Computed values

We ran r2SCAN+rVV10 with HSE06 band edges on ML WSe₂/Ru(101̄0) (remark: this method failed a lab check: a barrier's change between two contacts, against spectra) and found that its electron barrier is 0.859 eV and its hole barrier is 0.890 eV. We ran r2SCAN+rVV10 with HSE06 band edges on I4/mcm Fe2B(211) on Fd-3m Si(110) (remark: this method failed a lab check: a barrier's change between two metals on one substrate) and found that its electron barrier is 0.49 eV and its hole barrier is 0.62 eV. When AlN(0001̄) contacted by Zr₂Si is calculated with r2SCAN with HSE06 band edges (remark: this method failed its lab check), the electron barrier is 2.14 eV and the hole barrier is 3.47 eV. When GaAs(001) contacted by TiGe₂ is calculated with r2SCAN with HSE06 band edges (remark: this method failed a lab check: a barrier's change between two contacts on one III–V crystal; this method failed a lab check: a barrier's change between two nitrides or other such compounds on Si or Ge), the electron barrier is 0.47 eV and the hole barrier is 0.75 eV. We ran r2SCAN+rVV10 with HSE06 band edges on a film of TaIr₃(110) on RuSi(110) (remark: this method failed a lab check: a barrier's change between two metals on one substrate) and found that its electron barrier is 0.41 eV and its hole barrier is 0.29 eV. When ML GaS/NiTe₂ is calculated with r2SCAN+rVV10 with HSE06 band edges (remark: this method failed a lab check: a barrier's change between two contacts, against spectra), the electron barrier is 0.984 eV and the hole barrier is 2.29 eV. When a film of Nb₃S₄(112̄0) on CsN₃(100) is calculated with r2SCAN+rVV10 with HSE06 band edges (remark: this method failed a lab check: a barrier's change between two metals on one substrate), the electron barrier is 3.36 eV and the hole barrier is 2.04 eV. When ML α-In₂Se₃ (tetrahedral In down)/Ir(111) is calculated with r2SCAN+rVV10 with HSE06 band edges (remark: this method failed a lab check: a barrier's change between two contacts, against spectra), the electron barrier is 0.624 eV and the hole barrier is 0.913 eV.